Calculated properties

Fe2MnSi (Fm-3m) | r2SCAN | unit cell volume: 172.3 Å³ | number of formula units Z: 4 | volume per atom: 10.77 Å³
zinc-blende CdTe (F-43m) | AM05 | unit cell volume: 278.0 Å³ | number of formula units Z: 4
NbCrPd6 (P4/mmm) | r2SCAN | cell volume V: 120.6 Å³ | number of atoms in the cell: 8
NaBiTiSnO₆ (R3, rhombohedral) | PBEsol | unit cell volume (hexagonal axes): 367.1 Å³ | number of formula units Z: 3 | volume per atom: 12.24 Å³
RbW4O12 (Im-3m) | r2SCAN | cell volume (Z = 2): 453.2 Å³ | volume per atom: 13.33 Å³
HfSiC₂ (Cm, monoclinic) | SevenNet-0 (machine-learned potential) | conventional cell volume: 310.5 Å³ | number of formula units Z: 6 | volume per atom: 12.94 Å³
TiTaMo₂ (Imm2, orthorhombic) | SevenNet-0 (machine-learned potential) | unit cell volume: 132.1 Å³ | number of atoms in the cell: 8
CsRhF₄ (P4/mbm, tetragonal) | r2SCAN+rVV10 | conventional cell volume (12 atoms): 193.3 Å³ | volume per atom: 16.11 Å³
K₂CuNbSe₄ (Fddd, orthorhombic) | r2SCAN+rVV10 | unit-cell volume: 1818 Å³ | number of formula units Z: 8
C₉H₅N (P1̄, triclinic) | rVV10 | unit cell volume (30 atoms): 325.3 Å³
SrCoNO2 (P4/mmm) | PBEsol | cell volume V (5 atoms): 54.81 Å³ | volume per atom: 10.96 Å³
fcc copper | PBEsol | volume of the conventional unit cell (4 atoms): 45.82 Å³
Al2PBi (R3m) | PBEsol | volume of the conventional unit cell (hexagonal axes, 12 atoms): 307.9 Å³
Cu₂HgSiSTe₃ (Cm, monoclinic) | PBEsol | unit cell volume (16 atoms): 399.3 Å³ | volume per atom: 24.96 Å³
scandium orthoaluminate (ScAlO₃) (Cm, monoclinic) | SevenNet-l3i5 (machine-learned potential) | unit cell volume: 220.9 Å³ | number of formula units Z: 4 | volume per atom: 11.05 Å³
LiZr₅Sb₃ (P6₃/mcm, hexagonal) | r2SCAN | unit cell volume: 377.8 Å³ | number of atoms in the cell: 18